DFT results

crystal, space group, case, functional, result
trigonal CsHgScSe3, P3m1, "gap: HSE06, wavelength: 2000, thickness: 500", "an independent-particle absorption spectrum (r²SCAN, shifted to HSE06's gap)", calculated energy of the absorption threshold above the fundamental gap 0.04 eV; n(2000 nm) 2.60; birefringence value (Δn) at λ = 2000 nm 0.001
ScAl2CON, R-3m, -, "an independent-particle absorption spectrum (r²SCAN, shifted to HSE06's gap)", calculated energy of the absorption threshold above the fundamental gap 1.65 eV; birefringence value (Δn) at λ = 589 nm 0.038; n(589 nm) 2.65
orthorhombic BrIn5Se5, Pmn21, -, "an independent-particle absorption spectrum (r²SCAN, shifted to r²SCAN+rVV10's gap)", calculated energy of the absorption threshold above the fundamental gap 0.15 eV